DFT results

compound	symmetry	case	method	Os isomer shift relative to a ¹⁸⁹Ir source [mm/s]
orthorhombic Cl8 Li3 Os1	C222	189Os Mössbauer spectrum	DFT-r2SCAN	0.24
KY2OsO6	P21/c	189Os Mössbauer spectrum	DFT-r2SCAN	-0.10
trigonal Na3 Ni1 O9 Os2	P-3m1	189Os Mössbauer spectrum	DFT-r2SCAN	-1.25